| Compound | Symmetry | System | Method | Remark | Result |
|---|---|---|---|---|---|
| gold pentafluoride | C2/c | - | r2SCAN+rVV10 | - | intraband plasma frequency 2.90 eV; rms Fermi velocity ⟨v_F²⟩^(1/2) 3.32 ×10⁵ m/s; product of resistivity and mean free path 29.3 ×10⁻¹⁶ Ω m²; minimum plasma frequency 0.83 eV; max. plasma freq. 4.86 eV; resistivity scaling figure of merit ρλ for the best axis 13.5 ×10⁻¹⁶ Ω m² |
| Ag2Br6CsTl | R3 | - | r2SCAN+rVV10 | - | minimum thallium–bromine bond distance d_min 2.79 angstrom; minimum silver–bromine bond distance d_min 2.82 angstrom; minimum cesium–bromine bond distance d_min 3.44 angstrom |
| BeO4RaSi | Cm | - | HSE06 hybrid DFT | - | calculated smallest direct gap 5.79 eV; calculated SOC-corrected band gap 5.78 eV; calculated direct band gap with SOC 5.78 eV |
| La3NiPt2Sn3 | P-62m | - | r2SCAN meta-GGA | - | bulk modulus B_0 94 GPa |
| a-Sb32Se63S5 (at.%) | - | - | r2SCAN+rVV10 | a learned potential made the glass; this method failed its lab check; its conductivities tend to be low | k_AF (T = 100 K) 0.152 W/(m K); k_AF (T = 150 K) 0.161 W/(m K); k_AF (T = 200 K) 0.165 W/(m K); k_AF (T = 250 K) 0.167 W/(m K); k_AF (T = 400 K) 0.169 W/(m K); k_AF (T = 500 K) 0.169 W/(m K) |
| NaCd6F12 | R-3 | - | r2SCAN meta-GGA | - | absorption cross section per unit volume of a small sphere in water from 400 to 700 nm 1.4 μm²/μm³; absorption cross section per unit volume of a small sphere in water from 700 to 1350 nm 34 μm²/μm³ |
| BrCl4N5Sr10 | R-3m | - | r2SCAN meta-GGA | - | heat of formation -1.65 eV per atom |
| Ga9Pt2Sr3 | Immm | - | r2SCAN meta-GGA | - | optical reflectivity R at 450 nm 55 %; optical reflectivity R at 550 nm 56 %; optical reflectivity R at 633 nm 60 %; optical reflectivity R at 650 nm 60 % |
| ML WSSe (Se side down) in contact with PdTe2 | - | - | r2SCAN+rVV10 | - | unrelaxed work of adhesion 0.284 J/m2; interfacial separation d_int 3.544 angstrom; contact work function 4.798 eV; ΔE_vac on adding the sheet 0.578 eV |
| (110) A15 GeMo3 surface | Pm-3n | - | r2SCAN meta-GGA | - | E_surf 2.48 J/m2 |
| As4Cu2Sr3Zn2 | P-3m1 | - | r2SCAN meta-GGA | - | average phonon frequency 135 cm⁻¹; first-moment Debye temperature 259 K; maximum phonon gap width Δω_max 0 cm⁻¹; zero-point energy correction 25.1 meV atom⁻¹; heat capacity per unit mass at constant volume and 298 K 0.322 kJ/(kg K) |
| NaReH2Cl8 | P-1 | - | r2SCAN+rVV10 | - | average electron effective mass 4.10 mₑ |
| HoNaO2 | R-3m | - | DFT (PBEsol) | - | maximum site-projected spin moment 3.848 μB |
| BiO3Sb | Pna21 | +3% uniaxial deformation along [100] | r2SCAN meta-GGA | - | min. optical phonon freq. at Γ (imag. as negative) 34.64 cm⁻¹; mean electronic dielectric constant ε_∞ 4.943; n_avg (long-wavelength limit, mean over directions) 2.223 |
| GaGeHf4 | I422 | - | r2SCAN meta-GGA | - | N_5d(E_F) of Hf in states/(eV·Hf atom) 0.68; N_4s(E_F) of Ga in states/(eV·Ga atom) 0.018; N_4p(E_F) of Ga in states/(eV·Ga atom) 0.23; N_4s(E_F) of Ge in states/(eV·Ge atom) 0.007; N_4p(E_F) of Ge in states/(eV·Ge atom) 0.13 |
| Hf2La2O5S2 | I4/mmm | hole-type charge carriers | HSE06+SOC | - | thermoelectric power at 600 K and a carrier density of 1e+18 cm⁻³ 599 μV K⁻¹; thermoelectric power at 600 K and a carrier density of 1e+19 cm⁻³ 402 μV K⁻¹; thermoelectric power at 600 K and a carrier density of 1e+20 cm⁻³ 216 μV K⁻¹; thermoelectric power at 600 K and a carrier density of 1e+21 cm⁻³ 89 μV K⁻¹ |